zinc-blende ZnS (F-43m, no. 216), -1% biaxial strain parallel to (110) | LDA+U | strain energy 2.038 meV/atom | average in-plane normal stress (+ tensile, − compressive) -1.645 GPa
triclinic C6H8N10O10 (P-1, no. 2), +0.8% biaxial strain parallel to (010) | r2SCAN+D3(BJ) | strain energy 0.145 meV/atom | average in-plane normal stress (+ tensile, − compressive) 0.319 GPa
rhombohedral CaZn3SeTe3 (R3m, no. 160), +1.6% biaxial strain parallel to (0001) | MACE-MPA-0 (machine-learned potential) | strain energy 3.501 meV/atom | average in-plane normal stress (+ tensile, − compressive) 1.086 GPa
trigonal Ga3P2As (P3m1, no. 156), (0001) biaxial strain, ε_∥ = -2.25%, ε_⊥ = 0 | PBEsol | strain energy 14.63 meV/atom | average in-plane normal stress (+ tensile, − compressive) -5.040 GPa
tetragonal Sc3ZrCu2 (P4/mmm, no. 123), +2.4% biaxial strain parallel to (001) | vdW-DF3-opt2 (remark: doubtful) | strain energy 8.366 meV/atom
orthorhombic BaCr2O5 (Pmmn, no. 59), uniaxial [001] strain of +3% | MACE-MPA-0 (machine-learned potential) (remark: doubtful: this method may have relaxed the cell to another structure than the given one) | strain energy 0.528 meV/atom | stress along the uniaxial loading direction (positive for tension) 0.276 GPa
hexagonal cadmium(II) selenide, -1% biaxial strain parallel to (10-10) | mBEEF | strain energy 1.866 meV/atom | average in-plane normal stress (+ tensile, − compressive) -0.766 GPa
K2Na2OSe (P4mm), -1.6% biaxial strain in the (100) plane | PBEsol | strain energy 2.337 meV/atom | average in-plane normal stress (+ tensile, − compressive) -1.084 GPa
tetragonal SrMg2Ag4 (I4/mmm, no. 139), uniaxial [110] strain of +1% | PBEsol | strain energy 0.460 meV/atom | stress along the uniaxial loading direction (positive for tension) 0.742 GPa
tetragonal MgNaAgSnS4 (I-4, no. 82), uniaxial [001] strain of +1.6% | PBEsol | strain energy 0.394 meV/atom | stress along the uniaxial loading direction (positive for tension) 0.333 GPa
chalcostibite CuSbS2 (Pnma), -2.4% biaxial strain in the (001) plane | PBEsol | strain energy 8.129 meV/atom | average in-plane normal stress (+ tensile, − compressive) -2.790 GPa
monoclinic Co2Pt2Cu3 (C2/m, no. 12), +1.5% biaxial strain parallel to (001) | EAM (force field) | strain energy 4.181 meV/atom | average in-plane normal stress (+ tensile, − compressive) 3.645 GPa
baddeleyite-type TaNO, under +1.5% shear between [001] and [010] | PBEsol | strain energy 0.858 meV/atom | tangential stress 1.734 GPa
tetragonal Sr3CaBr8 (I4/mmm, no. 139), uniaxial [001] strain of +1.5% | PET-MAD-S 1.6 (machine-learned potential) | strain energy 1.417 meV/atom | stress along the uniaxial loading direction (positive for tension) 0.933 GPa
Mg2Zn3O5 (I-4m2), -2% biaxial strain in the (001) plane | PET-OMat-S+D3(BJ) (machine-learned potential) | strain energy 3.441 meV/atom | average in-plane normal stress (+ tensile, − compressive) -2.344 GPa
trigonal NaFeAlH6 (P312, no. 149), (0001) biaxial strain, ε_∥ = +1.5%, ε_⊥ = 0 | r2SCAN | strain energy 2.168 meV/atom | average in-plane normal stress (+ tensile, − compressive) 2.798 GPa